Calculated properties

compound	symmetry	functional	result
IrNi2Ge4	R-3m	DFT-PBEsol	unit cell volume (hexagonal axes) 314.5 Å³; number of formula units Z 3; volume per atom 14.98 Å³
Ni4GaP	#26	DFT (r2SCAN)	volume of the conventional unit cell 136.6 Å³; number of formula units Z 2; volume per atom 11.38 Å³